Calculated properties

PtAlO2 (No. 166)
functional: r2SCAN
unit-cell volume (hexagonal axes, Z = 3): 124.5 Å³
volume per atom: 10.37 Å³

chalcopyrite MgSnAs2
functional: r2SCAN
unit-cell volume (Z = 4): 442.5 Å³

AlB2-type terbium diboride
functional: PBEsol
unit-cell volume (Z = 1): 34.21 Å³

antiperovskite Sc3InN
functional: r2SCAN
unit-cell volume: 88.94 Å³
number of formula units Z: 1
volume per atom: 17.79 Å³

SnGe (Cm)
functional: SevenNet-0 (machine-learned potential)
unit-cell volume: 600.4 Å³
number of formula units Z: 10

LiNiBi (No. 216)
functional: r2SCAN
unit-cell volume: 220.7 Å³
number of atoms in the cell: 12
volume per atom: 18.39 Å³

Hf2N2S (P63/mmc)
functional: rev-vdW-DF2
unit-cell volume (Z = 2): 141.0 Å³

Sb4Te3SeBr4 (No. 156)
functional: SCAN+rVV10
unit-cell volume (12 atoms): 388.1 Å³

Ti8Ir2Ga (No. 12)
functional: PET-OMAD-S (machine-learned potential)
unit-cell volume: 338.5 Å³
number of formula units Z: 2
volume per atom: 15.39 Å³

rhodochrosite (manganous carbonate) (No. 167)
functional: r²SCAN+U+rVV10
unit-cell volume (hexagonal axes): 306.0 Å³
number of formula units Z: 6

Rb2NaZnF6 (No. 225)
functional: PBEsol
unit-cell volume (Z = 4): 599.6 Å³

SnPtO4 (No. 12)
functional: SevenNet-l3i5+D3(BJ) (machine-learned potential)
unit-cell volume: 153.3 Å³
number of atoms in the cell: 12
volume per atom: 12.77 Å³

TiLi2 (P6/mmm)
functional: MACE-MPA-0 (machine-learned potential)
unit-cell volume (3 atoms): 51.48 Å³

Sc5SiSe4S (No. 12)
functional: PET-OMAD-S (machine-learned potential)
unit-cell volume (22 atoms): 458.8 Å³

CoPt2IrTe6 (No. 31)
functional: r²SCAN+rVV10
unit-cell volume (Z = 4): 910.4 Å³

β-cristobalite silicon(IV) oxide (No. 122)
functional: PET-OMAD-S+D3(BJ) (machine-learned potential)
unit-cell volume (Z = 4): 173.4 Å³

ScSn2N3 (No. 164)
functional: HSE06
unit-cell volume (6 atoms): 78.68 Å³

Ba3LaYS6 (No. 167)
functional: r²SCAN+rVV10
unit-cell volume (hexagonal axes, Z = 6): 1870 Å³

Li4Ga2Al2Se3S5 (No. 1)
functional: PBEsol
unit-cell volume: 337.4 Å³
number of formula units Z: 1
volume per atom: 21.09 Å³

SrBaZr2O6 (No. 123)
functional: rigid-ion Morse (force field)
unit-cell volume (10 atoms): 145.8 Å³
volume per atom: 14.58 Å³

In6GaP7 (No. 146)
functional: r2SCAN
unit-cell volume (hexagonal axes, 42 atoms): 1045 Å³

NaAgF2 (No. 11)
functional: SOGGA
unit-cell volume: 105.4 Å³
number of formula units Z: 2

ThTa2 (P63/mmc)
functional: r2SCAN
unit-cell volume (12 atoms): 272.2 Å³

ZnGeC (No. 1)
functional: r2SCAN
unit-cell volume (Z = 24): 1187 Å³

CsTaTe3 (No. 194)
functional: r²SCAN+rVV10
unit-cell volume: 356.1 Å³
number of atoms in the cell: 10
volume per atom: 35.61 Å³

Ca2Mn2P2N (C2/m)
functional: PBEsol
unit-cell volume (Z = 2): 211.5 Å³

BaSc2Bi2O (No. 123)
functional: r²SCAN+rVV10
unit-cell volume (6 atoms): 154.7 Å³

Hf2SnS5Te (No. 1)
functional: PET-MAD-S 1.6+D3(BJ) (machine-learned potential)
unit-cell volume (9 atoms): 217.7 Å³

orthorhombic iron diselenide
functional: BLYP
unit-cell volume (6 atoms): 107.4 Å³
volume per atom: 17.90 Å³

Sn3Si2 (No. 44)
functional: PET-OMAD-S (machine-learned potential)
unit-cell volume: 565.0 Å³
number of formula units Z: 4
volume per atom: 28.25 Å³

W4Ni (No. 87)
functional: PBEsol
unit-cell volume (10 atoms): 148.4 Å³
volume per atom: 14.84 Å³

LiCdGa (P63/mmc)
functional: r2SCAN
unit-cell volume (Z = 2): 111.8 Å³